Ag2ZrP2O8 (P-3, trigonal) | DFT-r2SCAN | ratio of bulk modulus to shear modulus: 4.08 | compressional wave velocity: 4.64 km s⁻¹ | S-wave velocity VS: 1.99 km s⁻¹ | vm: 2.25 km s⁻¹ | θD: 276 K | minimum lattice thermal conductivity κ_min: 0.82 W m-1 K-1